First-principles data

SiO2(10-10) [P3221] with a BeSe(110) [F-43m] overlayer was studied in r²SCAN+rVV10, where its shortest nearest-neighbour distance across the interface equals 1.46 Å. Within r²SCAN+rVV10, ZnGa2O4(110) [Fd-3m] with an Ag(110) [Fm-3m] overlayer, lattice match 2 is found to have a shortest nearest-neighbour distance across the interface of 2.25 Å and an interface dipole of -0.750 eV. Within r²SCAN+rVV10, P63/mmc Ti2AlN(0001) on I4/mmm SrO2(001) is found to have a shortest nearest-neighbour distance across the interface of 1.86 Å and an interface dipole of 1.62 eV. Within r²SCAN+rVV10, YOF(0001) [R-3m] with a Si(111) [Fd-3m] overlayer, lattice match 3 is found to have a shortest nearest-neighbour distance across the interface of 1.78 Å. Fm-3m Ag(100) on Cmcm SnSe(010) was studied in r²SCAN+rVV10, where its shortest nearest-neighbour distance across the interface equals 2.78 Å and its interface dipole equals 0.349 eV. Within r²SCAN+rVV10, P-62m TaN(11-20) on P63/mmc BaAgSb(11-20) is found to have a shortest nearest-neighbour distance across the interface of 2.17 Å. IrF3(01-12) [R-3c] with a Pd(111) [Fm-3m] overlayer was studied in r²SCAN+rVV10, where its shortest nearest-neighbour distance across the interface equals 2.28 Å and its interface dipole equals -2.22 eV. As2Te3(001) [C2/m] with a Cu(100) [Fm-3m] overlayer was studied in r²SCAN+rVV10, where its shortest nearest-neighbour distance across the interface equals 2.45 Å and its interface dipole equals 0.419 eV. Fm-3m Ag(111) on P63/mmc AuSn(0001), fit 3 was studied in r²SCAN+rVV10, where its shortest nearest-neighbour distance across the interface equals 2.65 Å and its contact potential difference V_CPD equals -0.120 eV. ZnTe(100) [F-43m] with a SrTl(100) [Pm-3m] overlayer was studied in r²SCAN+rVV10, where its shortest nearest-neighbour distance across the interface equals 2.81 Å and its interface dipole equals -1.28 eV. Within r²SCAN+rVV10, CdS(10-10) [P63mc] with an AuSn4(010) [Ccce] overlayer is found to have a shortest nearest-neighbour distance across the interface of 2.62 Å and an interface dipole of -0.537 eV. Lu2WO6(100) [P2/c] with an Au(111) [Fm-3m] overlayer was studied in r²SCAN+rVV10, where its shortest nearest-neighbour distance across the interface equals 2.31 Å and its interface dipole equals 0.525 eV. CaAgP(10-10) [P-62m] with a Re(0001) [P63/mmc] overlayer was studied in r²SCAN+rVV10, where its shortest nearest-neighbour distance across the interface equals 2.40 Å and its interface dipole equals 1.64 eV. Within r²SCAN+rVV10, SiB3(110) [Imma] with a PtSi(100) [Pnma] overlayer is found to have a shortest nearest-neighbour distance across the interface of 1.93 Å and an interface dipole of 0.83 eV. Within r²SCAN+rVV10, BN(111)B [F-43m] with a Ti6O(0001) [P-31c] overlayer is found to have a shortest nearest-neighbour distance across the interface of 2.05 Å and an interface dipole of -0.876 eV. Within r²SCAN+rVV10, SrO(100) [Fm-3m] with a Ru(10-11) [P63/mmc] overlayer is found to have a shortest nearest-neighbour distance across the interface of 2.07 Å and an interface dipole of 2.76 eV. MgAl2O4(110) [Fd-3m] with a Cu3TaSe4(110) [P-43m] overlayer was studied in r²SCAN+rVV10, where its shortest nearest-neighbour distance across the interface equals 2.03 Å. Within r²SCAN+rVV10, WSe2(0001) [P63/mmc] with a NiS(11-20) [R3m] overlayer, lattice match 2 is found to have a shortest nearest-neighbour distance across the interface of 3.29 Å and an interface dipole of 0.321 eV. Within r²SCAN+rVV10, AgTcO4(001) [I41/a] with a Mn2Au(001) [I4/mmm] overlayer is found to have a shortest nearest-neighbour distance across the interface of 1.79 Å and an interface dipole of -1.61 eV. Within r²SCAN+rVV10, K2PtCl6(111) [Fm-3m] with a Rh2P(111) [Fm-3m] overlayer is found to have a shortest nearest-neighbour distance across the interface of 2.45 Å and an interface dipole of -0.26 eV. P63/mmc Ti2GaC(0001) on F-43m BeS(100) was studied in r²SCAN+rVV10, where its shortest nearest-neighbour distance across the interface equals 2.29 Å and its interface dipole equals -1.15 eV. Zr3N4(100) [Pnma] with a C(0001) [P63/mmc] overlayer was studied in r²SCAN+rVV10, where its shortest nearest-neighbour distance across the interface equals 3.07 Å and its interface dipole equals -0.491 eV. KH(100) [Fm-3m] with a C(0001) [P63/mmc] overlayer was studied in r²SCAN+rVV10, where its shortest nearest-neighbour distance across the interface equals 3.38 Å and its interface dipole equals 0.456 eV. Within r²SCAN+rVV10, Pm-3n Nb3Te(110) on Ia-3 In2O3(110) is found to have a shortest nearest-neighbour distance across the interface of 2.00 Å and an interface dipole of -0.22 eV.